Simulation summary

GePN3 (P21, No. 4)
functional: DFT-r2SCAN
remark: signs depend on the cell's orientation
second-harmonic coefficient (d23): 5.83 pm/V
second-harmonic coefficient (d22): -4.51 pm/V
second-harmonic coefficient (d16): 1.75 pm/V
second-harmonic coefficient (d14): -1.27 pm/V